Task: estimate the PBEsol, with HSE06's band energies result for Ga2 Mg2 S1 Se4 [P-3m1].
Answer: acoustic phonons' share of the holes' resistance, to the nearest 5% 0.00 %, momentum relaxation time of holes 12 fs, hole mobility along c, where the crystal is tetragonal, trigonal or hexagonal 0.0 cm²/(V s), hole mobility from full matrix elements, along the best axis 35 cm²/(V s), size of the Seebeck coefficient with 10¹⁸ holes per cm³, by that model 430 μV/K and holes' density-of-states mass on HSE06's bands 1.15 mₑ

Q: What does PBEsol, with HSE06's band energies give for Cu2 Hf1 Te4 Zn1 [P-42m] (carriers: holes)?
A: The acoustic phonons' share of the holes' resistance, to the nearest 5% is 5 % and the holes' density-of-states mass on HSE06's bands is 0.55 mₑ.